First-principles data

With LDA, we obtain for PdTa4 (Fmmm) a density of electronic states g(E) within roughly 0.2 eV on either side of the Fermi level of 1.071 states/eV per atom.

Calculations on MoW2 (Cmcm) (biaxially strained by +2.4% in the (001) plane, cell otherwise fixed) with CHGNet 0.3.0 (machine-learned potential) yield an elastic strain energy of 35.33 meV/atom and an average in-plane stress (tensile positive) of 13.73 GPa.

Calculations on Pt2ZrMgSb2 (I-42d) with r²SCAN yield a conduction-band effective mass of 0.17 m_e.

With r²SCAN, we obtain for CuAuSe2S2 (P21/m) an incompressibility of 43 GPa.